Compound & Symmetry & System & Method & Result \\
\hline
trigonal HfTiS₄ & P3̄m1, #164 & (0001) in-plane biaxial strain of +1.2% & SCAN+rVV10 & ΔE vs. the undeformed cell 2.878 meV/atom; mean in-plane normal stress in the tension-positive convention 1.993 GPa \\
rhombohedral RhAl₃S₆ & R3̄, #148 & +0.8% uniaxial strain parallel to [0001] & r2SCAN meta-GGA & ΔE vs. the undeformed cell 0.393 meV/atom; σ (uniaxial, tension positive) 0.907 GPa \\